DFT results

1. Ni5PdS8 in F-43m: r²SCAN magnetization 0.029 T, spin polarization P at the Fermi energy 54 %
2. Sr2Eu(PO4)2 in R-3m, #166: r²SCAN magnetization 0.49 T
3. CsTl2NpBr8 in P2/m, #10: r2SCAN+U magnetization 0.047 T, spin polarization P at the Fermi energy 28 %
4. Gd4MgIr in F-43m, #216: r²SCAN magnetization 0.003 T, spin polarization P at the Fermi energy 10 %
5. Ti2VCoIr2Al2 in P-4m2, #115: r²SCAN magnetization 0.42 T, spin polarization P at the Fermi energy 100 %
6. Fe3Co in Cmcm: r²SCAN magnetization 2.48 T, spin polarization P at the Fermi energy -16 % [measured: Fe3Co (phase not stated): saturation magnetisation 2.504 T (298 K)]
7. Sc6CoBi2 in P-62m, #189: r²SCAN magnetization 0.18 T, spin polarization P at the Fermi energy 42 %
8. Mn2VO6 in P42/mnm: r2SCAN+U magnetization 0.95 T
9. Gd5YN6 in C2/m: r²SCAN magnetization 2.23 T, spin polarization P at the Fermi energy 100 %
10. YV2Co10 in Immm, #71: r²SCAN magnetization 1.08 T, spin polarization P at the Fermi energy -48 % [measured: YV2Co10 (ThMn12 type, I4/mmm): saturation moment per atom 0.54 μB (average per 3d transition metal atom)]
11. Ba4InGe3 in Pmm2, #25: r²SCAN magnetization 0.020 T, spin polarization P at the Fermi energy -44 %
12. CaEuH2Cl2 in P4mm, #99: r²SCAN magnetization 0.77 T
13. EuSnI4 in P2/m: r2SCAN+rVV10 magnetization 0.32 T
14. CeYH2I4 in P-6m2, #187: r2SCAN+rVV10 magnetization 0.052 T
15. MoNi5Rh6 in Cmmm, #65: r²SCAN magnetization 0.49 T, spin polarization P at the Fermi energy -45 %
16. Ni8IrS8 in Fm-3m: r²SCAN magnetization 0.17 T, spin polarization P at the Fermi energy 51 %
17. Ba2SrSnN in P4/mmm, #123: r2SCAN+rVV10 magnetization 0.060 T, spin polarization P at the Fermi energy -61 %
18. CuMgGeO4 in Imma, #74: r²SCAN magnetization 0.16 T
19. Cu6CoF12 in P-1, #2: r2SCAN+U magnetization 0.053 T, spin polarization P at the Fermi energy -100 %
20. SnMoO4 in I41md: r²SCAN magnetization 0.33 T, spin polarization P at the Fermi energy 100 %
21. PbSc3(BO3)4 in R32, #155: r²SCAN magnetization 0.042 T, spin polarization P at the Fermi energy 48 %
22. KTl2CeCl6 in P2_1/c, #14: r2SCAN+U magnetization 0.035 T
23. MoNi9Sn2 in P4/mmm, #123: r²SCAN magnetization 0.063 T, spin polarization P at the Fermi energy 35 %
24. BaRu2O8 in C2/m, #12: r²SCAN magnetization 0.13 T, spin polarization P at the Fermi energy 100 %
25. KAgAlF6 in C2, #5: r²SCAN magnetization 0.082 T
26. Ca6GaSb2 in P-62m, #189: r2SCAN+rVV10 magnetization 0.042 T, spin polarization P at the Fermi energy 97 %
27. Cs2KPuBr6 in Fm-3m, #225: r2SCAN+U magnetization 0.14 T
28. Ni3Si2O5(OH)4 in P31m: r2SCAN+U+rVV10 magnetization 0.40 T
29. RbCeNiF6 in P-31c, #163: r2SCAN+U magnetization 0.20 T
30. C14H22Cl4N2NiO10 in P-1, #2: r2SCAN+rVV10 magnetization 0.044 T
31. SrCa3Mg in Pm-3m, #221: r²SCAN magnetization 0.020 T, spin polarization P at the Fermi energy -13 %
32. ordered Ta0.5Nb0.5Sn2 in I4/mcm, #140: r²SCAN magnetization 0.026 T, spin polarization P at the Fermi energy 31 %